Simulation summary

compound & symmetry & functional & remark & Pugh's ratio B/G & longitudinal speed of sound [km s⁻¹] & shear wave velocity [km s⁻¹] & Debye-averaged speed of sound [km s⁻¹] & characteristic Debye temperature Θ [K] & κ$_{L}$,min [W/m-K] \\
\hline
uranium trisilicide & Pm$\bar{3}$m, no. 221 & r2SCAN meta-GGA & metallic, and in good metals electrons carry most of the heat & 1.26 & 5.54 & 3.44 & 3.79 & 445 & 1.1 \\
TaV$_{4}$Sb$_{4}$ & I4/m, no. 87 & r2SCAN meta-GGA & metallic, and in good metals electrons carry most of the heat & 1.15 & 3.80 & 2.41 & 2.65 & 291 & 0.65 \\
Zr$_{2}$Cr$_{4}$Si$_{5}$ & Ibam, no. 72 & r2SCAN meta-GGA & metallic, and in good metals electrons carry most of the heat & 1.14 & 6.89 & 4.38 & 4.82 & 594 & 1.5 \\
Nb$_{2}$Rh$_{3}$Pt$_{3}$ & Pmmm, no. 47 & r2SCAN meta-GGA & metallic, and in good metals electrons carry most of the heat & 2.06 & 5.52 & 3.00 & 3.34 & 403 & 1.1 \\
Ni$_{6}$Rh$_{2}$Zn & C2/m, no. 12 & r2SCAN meta-GGA & metallic, and in good metals electrons carry most of the heat & 2.33 & 5.81 & 3.04 & 3.40 & 447 & 1.3 \\
HfTaSn & I4/mmm, no. 139 & r2SCAN meta-GGA & metallic, and in good metals electrons carry most of the heat & 3.58 & 3.91 & 1.76 & 1.99 & 215 & 0.55 \\
C$_{14}$H$_{11}$LiO$_{4}$ & P$\bar{1}$, no. 2 & r2SCAN+rVV10 & - & 2.83 & 3.59 & 1.76 & 1.98 & 277 & 0.88 \\
SrTa$_{2}$S$_{6}$ & C2/m, no. 12 & r2SCAN+rVV10 & - & 2.49 & 3.95 & 2.02 & 2.26 & 229 & 0.52 \\
LaOSe & Cmce, no. 64 & r2SCAN meta-GGA & - & 2.11 & 4.81 & 2.59 & 2.90 & 312 & 0.73 \\
Ba$_{8}$In & I4/mmm, no. 139 & r2SCAN meta-GGA & metallic, and in good metals electrons carry most of the heat & 1.54 & 2.15 & 1.27 & 1.40 & 107 & 0.17 \\
C$_{2}$H$_{3}$F$_{2}$NO & P2$_{1}$/c, no. 14 & r2SCAN+rVV10 & - & 1.67 & 4.16 & 2.40 & 2.66 & 383 & 1.2 \\
ScAuGa2 & P4/mmm & r2SCAN meta-GGA & metallic, and in good metals electrons carry most of the heat & 2.09 & 4.29 & 2.32 & 2.59 & 298 & 0.74 \\
Ca$_{2}$Rh$_{3}$IrAs$_{4}$ & P$\bar{4}$m2, no. 115 & r2SCAN meta-GGA & metallic, and in good metals electrons carry most of the heat & 3.34 & 4.78 & 2.21 & 2.49 & 284 & 0.75 \\
MnZrV$_{2}$O$_{6}$ & P1, no. 1 & r2SCAN+U & - & 2.57 & 7.39 & 3.74 & 4.19 & 560 & 1.7 \\
CrZrTaO$_{6}$ & P4$_{2}$nm, no. 102 & r2SCAN+U & - & 2.12 & 7.38 & 3.97 & 4.44 & 585 & 1.7 \\
Pt$_{2}$HfGa & P6$_{3}$/mmc, no. 194 & r2SCAN meta-GGA & metallic, and in good metals electrons carry most of the heat & 2.73 & 4.38 & 2.17 & 2.44 & 282 & 0.73 \\
Y2SnF8 & C2/m & r2SCAN meta-GGA & - & 2.10 & 4.95 & 2.67 & 2.98 & 377 & 1.0 \\
La$_{2}$Rh$_{3}$PdGa$_{4}$ & P$\bar{4}$m2, no. 115 & r2SCAN meta-GGA & metallic, and in good metals electrons carry most of the heat & 4.47 & 4.32 & 1.79 & 2.03 & 226 & 0.62 \\
Co$_{8}$Pt & I4/mmm, no. 139 & r2SCAN meta-GGA & metallic, and in good metals electrons carry most of the heat & 1.98 & 5.61 & 3.08 & 3.44 & 454 & 1.3 \\
rock-salt calcium sulphide & - & r2SCAN meta-GGA & - & 1.42 & 6.78 & 4.09 & 4.52 & 472 & 1.0 \\
C15H11NO4 & P-1 & r2SCAN+rVV10 & - & 2.38 & 3.83 & 1.99 & 2.22 & 317 & 0.99 \\
C$_{9}$H$_{10}$N$_{2}$S & P$\bar{1}$, no. 2 & r2SCAN+rVV10 & - & 3.14 & 3.62 & 1.71 & 1.93 & 275 & 0.90 \\
Y4Co3Ge8 & Pmm2 & r2SCAN meta-GGA & metallic, and in good metals electrons carry most of the heat & 2.02 & 4.99 & 2.73 & 3.04 & 344 & 0.84 \\
Sc3Pt2Si4 & C2/m & r2SCAN meta-GGA & metallic, and in good metals electrons carry most of the heat & 2.07 & 5.63 & 3.05 & 3.41 & 396 & 1.0 \\